Simulation summary

1. InB3P2Sb2 (P-4m2): MS0 volume of the conventional unit cell 144.5 Å³, number of formula units Z 1